DFT results

Within r2SCAN, Y3Pd7Ga4 in C2/m is found to have a stiffness matrix element C46 of 4.1 GPa.

C8H8ClIO in P21/c, #14 was studied in r2SCAN+rVV10, where its mean C Bader volume equals 10.1 Å3, its mean H Bader volume equals 5.5 Å3, its mean O Bader volume equals 14.9 Å3, its mean I Bader volume equals 44.0 Å3 and its mean Cl Bader volume equals 30.2 Å3.

Within PBEsol, a Cr substitutional on Sn in ilmenite-type zinc metastannate in R-3, #148 (1 of 8 replaced) is found to have a substitution energy of -0.11 eV.

Pd2SrGeAs in I4mm, #107 was studied in r2SCAN (remark: metallic, and in good metals electrons carry most of the heat), where its ratio of bulk to shear moduli (K/G) equals 2.43, its longitudinal sound velocity equals 4.30 km s⁻¹, its shear sound velocity equals 2.21 km s⁻¹, its average sound velocity equals 2.48 km s⁻¹, its Debye temperature equals 273 K and its glass limit of κ_lat equals 0.66 W m⁻¹ K⁻¹.

ScPoI in Pmmn, #59 was studied in HSE06, where its calculated band gap equals 1.01 eV.

Ir4P4Te3S in R3, #146 (-1.5% biaxial strain parallel to (0001)) was studied in BLYP, where its average volume per atom equals 18.9 Å³/atom.

Within r2SCAN+U, nickel gold oxide (NiAuO2) in P63/mmc, #194 is found to have a mean Ni Bader volume of 7.9 Å3, a mean Au Bader volume of 17.9 Å3 and a mean O Bader volume of 10.2 Å3.

Within r2SCAN+rVV10, BP(110) [F-43m] with a Cu2GeSe3(010) [Cc] overlayer is found to have an interfacial work of separation of 1.27 J/m2, a shortest nearest-neighbor distance across the interface of 2.04 Å and an interfacial dipole energy of -0.51 eV.

Within r2SCAN, PbAg2GeF8 in P2/m, #10 is found to have a hole effective mass along the b axis of 4.7 m₀ and a hole effective mass at 4 degrees from the crystallographic c direction of 14 m₀.

PdTe in Imm2 was studied in r2SCAN, where its reflectivity at 450 nm equals 55 %, its reflectivity at 550 nm equals 66 %, its reflectivity at 633 nm equals 72 % and its reflectivity at 650 nm equals 72 %.

Within r2SCAN+rVV10, lanthanum aluminum iodide (La2Al2I) in P63/mmc, #194 is found to have a bulk modulus B0 of 53 GPa.

Within r2SCAN, a neutral Si antisite on the Hf site in hafnium tantalum silicide (HfTa2Si2) in P4/mbm, #127 (40-atom supercell) is found to have a N(E) within ~0.4 eV of EF of 0.298 states/eV per atom.

RbCdIrIBr3Cl2 in P1 was studied in HSE06, where its density ρ equals 4.420 g cm⁻³, its mean nearest-neighbour distance equals 2.569 Å, its a equals 6.709 Å, its b-axis lattice constant equals 6.924 Å, its c-axis lattice parameter equals 7.735 Å and its average distance from Br to its 2 nearest neighbors equals 2.642 Å.

Within optB86b-vdW, a (001) film of Sc2TaNbGe2 (about 15 Å thick, with Hf for the outermost Sc) is found to have a calculated band gap of 0.00 eV.

Within SevenNet-l3i5 (machine-learned potential), LaAuF6 in Fm-3m is found to have a ΔEf of -2.45 eV atom⁻¹.

LuRuZn2 in I4/mmm was studied in HSEsol, where its calculated band gap equals 0.00 eV.

A neutral Al vacancy (14-fold site) in CaMn4Al8 in Immm (26-atom cell) was studied in r2SCAN (remark: doubtful), where its mean outward displacement of first-shell atoms from the defect site equals -0.011 Å and its largest displacement of a host atom equals 0.093 Å.

the Rh-Ni compound Rh2Ni in Pmmn, #59 was studied in MACE-MPA-0 (machine-learned potential), where its average volume per atom equals 13.3 Å³/atom.

Within r2SCAN, Pd2CaSiAs in I4mm, #107 is found to have an average volume per atom of 18.0 Å³/atom.

tantalum gallium oxide (TaGaO2) in R-3m, #166 was studied in PBEsol, where its N(E) within ~0.2 eV of EF equals 0.323 states/eV per atom and its average vF equals 6.853 10⁵ m/s.

Within r2SCAN+rVV10, lanthanum bismuth selenide (La3BiSe6) in Cmc21, #36 is found to have a mean La Bader volume of 22.2 Å3, a mean Bi Bader volume of 27.9 Å3 and a mean Se Bader volume of 35.1 Å3.

Within r2SCAN, the Ir-Zn-Ga compound IrZnGa2 in Cmcm, #63 is found to have a stiffness matrix element C44 of 30.7 GPa, a stiffness matrix element C55 of 82.0 GPa and a stiffness matrix element C66 of 65.4 GPa.

Within r2SCAN, AlAgSeS in I212121, #24 is found to have a stiffness matrix element C11 of 78.0 GPa, a stiffness matrix element C12 of 53.2 GPa, a stiffness matrix element C13 of 53.4 GPa, a stiffness matrix element C22 of 87.3 GPa, a stiffness matrix element C23 of 56.3 GPa and a stiffness matrix element C33 of 75.0 GPa.

Within r2SCAN, sodium magnesium copper hydride (Na2MgCuH5) in Cmc21, #36 is found to have a ΔEf of -0.21 eV atom⁻¹.

BaTlAsS4 in P21/m, #11 was studied in r2SCAN+rVV10, where its √⟨u²⟩ per Cartesian component for Tl at 0 K equals 0.049 Å, its √⟨u²⟩ per Cartesian component for Ba at 0 K equals 0.043 Å, its √⟨u²⟩ per Cartesian component for As at 0 K equals 0.044 Å and its √⟨u²⟩ per Cartesian component for S at 0 K equals 0.061 Å.

Within r2SCAN, MgZn3C4O12 in R-3, #148 is found to have an ion-clamped dielectric constant of 3.09, an ε_ion of 5.70, a refractive index of 1.76, a double refraction of 0.218, an electronic zero-frequency reflectivity R(0) of 0.075 and an electronic polarizability αe of 18.3 Å³ per formula unit.

Within r2SCAN, the Y-Sc-Cu compound Y5ScCu4 in P4/mmm, #123 is found to have a modulus of rigidity (G) of 35.9 GPa, a modulus of elasticity in tension of 91.2 GPa, a Poisson ratio of 0.27, a density ρ of 5.47 g cm⁻³, an inverse volume compressibility of 65.8 GPa and a Ranganathan–Ostoja-Starzewski anisotropy index of 0.03.

AuGa2 in Fm-3m was studied in r2SCAN+rVV10, where its G (polycrystalline average) equals 19.1 GPa, its polycrystalline Young's modulus E equals 53.8 GPa, its isotropic Poisson's ratio equals 0.406, its second-order elastic constant C11 equals 114 GPa, its second-order elastic constant C12 equals 87.2 GPa and its second-order elastic constant C13 equals 87.2 GPa.

AlZnPSe in R3m, #160 (biaxially strained by +2.4% in the (0001) plane, cell otherwise fixed) was studied in HSE06, where its calculated band gap equals 2.83 eV.

Ni3OF5 in Amm2 was studied in r2SCAN+U, where its stiffness matrix element C44 equals 12.6 GPa, its stiffness matrix element C55 equals 49.5 GPa and its stiffness matrix element C66 equals 44.0 GPa.

Mn (manganese) in Im-3m, #229 was studied in r2SCAN with spin–orbit coupling, where its magnetocrystalline anisotropy constant equals 0.0073 MJ/m³ and its E_MAE equals 0.0007 meV per magnetic atom.

Within r2SCAN+rVV10, CuS3I in P1, #1 is found to have an average volume per atom of 25.6 Å³/atom.